Within r2SCAN, La₆Ag₃N₂ in No. 139 is found to have an interband ε2 at 3 eV of 7.3 and an interband ε2 at 5 eV of 5.5.
Within r²SCAN+rVV10, C17H11ClO2 in P21 is found to have a formation energy per atom of -0.07 eV per atom.